Ta₂PdS₆ (space group #12)
functional: rev-vdW-DF2
unit cell volume (18 atoms): 348.7 Å³

La4Pt3Te (space group Cmcm)
functional: r2SCAN+rVV10
unit cell volume: 869.8 Å³
number of atoms in the cell: 32

Tutton salt K₂Ni(SeO₄)₂·6H₂O
functional: r2SCAN+U
unit cell volume (62 atoms): 678.9 Å³

Zr₂Ti₃Cu₂ (space group #160)
functional: DFT-r2SCAN
unit cell volume (hexagonal axes): 363.9 Å³
number of atoms in the cell: 21

AgTlSiSe4 (space group I-4)
functional: PET-MAD-S 1.6 (machine-learned potential)
unit cell volume: 369.0 Å³
number of atoms in the cell: 14

Nb₂IrPd (space group #123)
functional: WC
unit cell volume: 62.98 Å³
number of atoms in the cell: 4
volume per atom: 15.74 Å³

B2 iron monoaluminide
functional: OFR2
unit cell volume (Z = 1): 22.98 Å³

BaPd₄Si₁₂ (space group #204)
functional: DFT-r2SCAN
unit cell volume: 601.1 Å³
number of atoms in the cell: 34

Mg₃Sc₄Ta (space group #123)
functional: DFT-r2SCAN
unit cell volume (8 atoms): 180.5 Å³
volume per atom: 22.56 Å³

TaPd (space group #129)
functional: DFT-r2SCAN
unit cell volume (Z = 2): 65.55 Å³

GdZr₂Ir₃Sb₃ (space group #44)
functional: DFT-r2SCAN
unit cell volume (Z = 2): 396.2 Å³
volume per atom: 22.01 Å³

Y2MnPt3Si4 (space group P-4m2)
functional: DFT (LDA)
unit cell volume: 160.4 Å³
number of formula units Z: 1

BaPbSrCaTe₄ (space group #10)
functional: r2SCANh
unit cell volume (8 atoms): 299.4 Å³

silver tantalate (space group #15)
functional: DFT-HSE06
unit cell volume (Z = 16): 1181 Å³
volume per atom: 14.76 Å³

Ag₃ZrTe₄ (space group #6)
functional: DFT-r2SCAN
unit cell volume: 230.2 Å³
number of formula units Z: 1

ordered ZrI₁.₅Cl₀.₅ (space group #11)
functional: r2SCAN+rVV10
unit cell volume: 357.4 Å³
number of atoms in the cell: 12

Cs₂BaPb₂S₄ (space group #12)
functional: r2SCAN+rVV10
unit cell volume (Z = 2): 616.7 Å³

Sr₂CuBi (space group #225)
functional: DFT-HSE06
unit cell volume (Z = 4): 508.9 Å³

lithium scandium oxide (space group #166)
functional: DFT-r2SCAN
unit cell volume (hexagonal axes): 149.6 Å³
number of formula units Z: 3
volume per atom: 12.47 Å³

YCuB₄ (space group #65)
functional: DFT-PBE
unit cell volume: 240.5 Å³
number of formula units Z: 4

Ge₃Si₂C₃ (space group #42)
functional: DFT-PBEsol
unit cell volume (Z = 4): 429.3 Å³

Pb4TeS3 (space group Pm-3m)
functional: DFT-PBE
unit cell volume: 239.1 Å³
number of formula units Z: 1

Ca3NBr3 (space group P21/m)
functional: DFT-r2SCAN
unit cell volume (Z = 2): 348.5 Å³
volume per atom: 24.89 Å³

InBPAs (space group Pm)
functional: DFT (LDA)
unit cell volume: 147.1 Å³
number of formula units Z: 2

Pb5Si3 (space group Pm)
functional: DFT-HSE06
unit cell volume: 258.1 Å³
number of formula units Z: 1

molybdenum sulfoselenide (space group #12)
functional: DFT (LDA)
unit cell volume (24 atoms): 441.1 Å³

NbCoAl (space group #62)
functional: DFT-r2SCAN
unit cell volume: 176.5 Å³
number of atoms in the cell: 12

langasite-type barium niobium gallium silicate
functional: DFT-r2SCAN
unit cell volume (Z = 1): 328.7 Å³

In2GaPSb2 (space group Cm)
functional: DFT-PBEsol
unit cell volume: 350.6 Å³
number of formula units Z: 2

HfTiSiGe (space group Pmma)
functional: DFT-r2SCAN
unit cell volume: 134.3 Å³
number of atoms in the cell: 8
volume per atom: 16.78 Å³

C₅H₈Cl₈N₆O₄P₆ (space group #2)
functional: r2SCAN+rVV10
unit cell volume: 1112 Å³
number of formula units Z: 2

TeSeO₄ (space group #46)
functional: MACE-MPA-0 (machine-learned potential)
unit cell volume: 405.0 Å³
number of atoms in the cell: 24
volume per atom: 16.87 Å³